DFT results

Ba$_{3}$SrHf$_{2}$Se$_{4}$S$_{4}$ [P1] was studied in HSE (remark: doubtful: it includes the strain energy of another functional's geometry), where its alloy formation enthalpy from the C2 parent compounds Ba$_{3}$SrHf$_{2}$S$_{8}$ and Ba$_{3}$SrHf$_{2}$Se$_{8}$ equals -5.874 meV/atom.